Computed values

LiAl3 in P6_3/mmc by r2SCAN -> magnetic moment 0.00 μB per formula unit
Na5LiB6O12 in C2 by r2SCAN -> magnetic moment 0.00 μB per formula unit
Bi3S5 in C2/m by r2SCAN+rVV10 -> magnetic moment 0.00 μB per formula unit
Cs2BiInCl6 in Fm-3m by HSEsol -> magnetic moment 0.00 μB per formula unit